Simulation summary

formula  space group  system  theory  remark  formation enthalpy [eV per atom]  experiment
LiTl3Pa2Te6  C2/m, No. 12  -  r2SCAN+rVV10  -  -0.82  -
SrY3Fe  Pm-3m, No. 221  -  DFT-r2SCAN  -  0.19  -
KCuSe  P63/mmc  -  DFT-PBEsol  -  -0.67  -
Ba3PbCl4F4  P4mm, No. 99  -  DFT-r2SCAN  -  -3.23  -
NpAlGa  P6/mmm, No. 191  superlattice period 2 + 2  DFT-PBEsol  -  -0.04  -
Ca2MgAg4In3  P-4m2  -  r2SCAN+rVV10  -  -0.26  -
CoPd2GeSb7  P1, No. 1  -  DFT-HSE06  doubtful: it includes the strain energy of another functional's geometry  -0.12  -
MgCdZn2Se4  R3m, No. 160  -  DFT-PBEsol  -  -0.76  -
SnGeTeSe  P63mc  -  DFT-r2SCAN  -  -0.25  -
HfB12  Fm-3m, No. 225  -  DFT-r2SCAN  -  -0.20  -
In2B4P3Sb3  P3m1, No. 156  -  DFT (LDA)  doubtful: it includes the strain energy of another functional's geometry  0.15  -
KRbH2I4  I422, No. 97  -  RPA@r2SCAN  -  -0.95  -
BaO  P6_3mc, No. 186  -  r2SCAN+D3(BJ)-ATM  -  -2.70  BaO (Fm-3m): formation enthalpy -553.5 kJ/mol
Hf2TiSe4S2  P-1  -  PET-MAD-S 1.6 (machine-learned potential)  doubtful: it includes the strain energy of another functional's geometry  -1.54  -
Sr7CaPd2O12  R32, No. 155  -  DFT-r2SCAN  -  -2.48  -
SrCuPu2N4  Cmcm, No. 63  -  DFT-r2SCAN  -  -1.08  -